First-principles data

| compound | space group | functional | result |
|---|---|---|---|
| orthorhombic Al4ZnS7 | Pmn21 | r²SCAN+rVV10 shifted to the HSE06 gap | RI at 589 nm (along a) 2.15; b-axis refractive index at 589 nm 2.08; refractive index for 589 nm light polarised parallel to the c-axis 2.14 |
| Pb6S5Te | C2/m | SevenNet-0 (machine-learned potential) | lowest optical-branch frequency at the BZ center (negative for an imaginary mode) -39.36 cm-1 |